Computed values

HSE06 with spin–orbit coupling gives In2S6Zn3 (P3m1, #156) a Seebeck coefficient Sa of the undoped material at 600 K of -232 μV/K and a Seebeck coefficient Sa of the undoped material at 900 K of -132 μV/K.

DFT (r2SCAN) predicts that Mg2MnN3 (Cmc2_1, #36) has an effective hole mass along the crystallographic c axis of 1.6 m0, a hole effective mass along a of 6.2 m0 and a hole effective mass along b of 7.3 m0.

DFT (r2SCAN) predicts that F3Na3O3Te (R3, #146) (remark: without LO-TO splitting) has a highest optical phonon frequency at Γ of 789 1/cm.

DFT (r2SCAN) predicts that a (110) slab of MgN4Ti3 (Cmmm, #65) (terminated by half a layer of MgTi, with 2 N beneath) has a scalar surface stress ½ Tr f (positive if tensile) of -0.2 N/m.